* MgCu2-type BaRh2(100) surface, outermost layer half a layer of Rh, subsurface Ba: DFT (r2SCAN) work function φ 2.7 eV